DFT results

With r2SCAN+U, we obtain for rhombohedral Ba2La2CoTe2O12 (R-3, No. 148) an elastic constant C11 of 203 GPa, an elastic constant C12 of 89.2 GPa, an elastic constant C13 of 60.7 GPa, an elastic constant C33 of 156 GPa, an elastic constant C44 of 49.7 GPa and an elastic constant C14 of 12.9 GPa. Calculations on monoclinic Zr2TiS6 (C2/m, No. 12) with r2SCAN+rVV10 yield a conduction-band effective mass along b of 0.44 mₑ, a conduction-band effective mass along the [101] axis of 1.7 mₑ and a me* at 21° from c of 2.9 mₑ. With r2SCAN, we obtain for YZnGe (P63/mmc) a formation energy of -0.78 eV atom⁻¹. With DD-r2SCANH with spin-orbit coupling, we obtain for Al4SnO7 (Pmn21) an energy by which the lowest direct gap exceeds the band gap with the DD-r2SCANH functional of 0.40 eV. With OFR2, we obtain for cubic Rh3Co (Pm-3m, No. 221) (+1.5% uniaxial strain along [110]) a DOS within ~0.2 eV of EF of 1.323 states/eV per atom, a Fermi-surface average of vF of 3.626 10⁵ m/s, a spin polarization near the Fermi level of -11.97 %, a largest single-site spin moment (m_max) of 1.939 μ_B, an elastic strain energy of 3.046 meV atom⁻¹ and an applied uniaxial stress (σ > 0 for tension) of 5.274 GPa. Calculations on tetragonal Ca3AgHgN3 (I4mm, No. 107) with r2SCAN+rVV10 yield a volume per atom of 16.9 A^3/atom. Calculations on a (0001)-oriented rhombohedral CaMg2Ni9 surface (R-3m, No. 166) (terminated by Ni over Mg) with r2SCAN yield a work function φ of 3.65 eV. With r2SCAN, we obtain for monoclinic MgRh (C2/m, No. 12) an average volume of magnesium atoms by Bader partitioning of 5.5 Å³ and an average volume of rhodium atoms by Bader partitioning of 24.9 Å³.